Computed values

Task: estimate the r2SCAN result for CaGeSeO6 [P312].
Answer: powder d$_{eff}$ 0.87 pm/V, largest nonlinear optical coefficient d with fundamental and second harmonic polarised in the same direction 1.26 pm/V and Miller δ 0.063 pm/V

Task: estimate the r2SCAN result for weberite Naples yellow [Ima2].
Answer: powder d$_{eff}$ 1.25 pm/V, largest nonlinear optical coefficient d with fundamental and second harmonic polarised in the same direction 1.71 pm/V and Miller δ 0.020 pm/V

Task: estimate the r2SCAN result for wurtzite GaN [P63mc].
Answer: powder d$_{eff}$ 2.33 pm/V, largest nonlinear optical coefficient d with fundamental and second harmonic polarised in the same direction 3.55 pm/V and Miller δ 0.027 pm/V

Task: estimate the r2SCAN result for rhombohedral MgIn$_2$GeO$_6$ [R3].
Answer: powder d$_{eff}$ 1.07 pm/V, largest nonlinear optical coefficient d with fundamental and second harmonic polarised in the same direction 1.93 pm/V and Miller δ 0.041 pm/V

Q: What does r2SCAN give for beta-sodium thiophosphate?
A: The powder d$_{eff}$ is 8.38 pm/V, the largest nonlinear optical coefficient d with fundamental and second harmonic polarised in the same direction is 11.4 pm/V, the refraction index is 1.978 and the Miller δ is 0.340 pm/V.

Task: estimate the r2SCAN result for La6MgSn2S14 [P3].
Answer: powder d$_{eff}$ 4.24 pm/V, largest nonlinear optical coefficient d with fundamental and second harmonic polarised in the same direction 4.93 pm/V and Miller δ 0.026 pm/V

Task: estimate the r2SCAN result for As2LaO2YZn2 [P4mm].
Answer: powder d$_{eff}$ 2.93 pm/V, largest nonlinear optical coefficient d with fundamental and second harmonic polarised in the same direction 3.93 pm/V and Miller δ 0.006 pm/V

Task: estimate the r2SCAN result for tetragonal AgGaSiSe$_4$ [I$\bar{4}$].
Answer: powder d$_{eff}$ 29.7 pm/V, largest nonlinear optical coefficient d with fundamental and second harmonic polarised in the same direction 40.5 pm/V and Miller δ 0.140 pm/V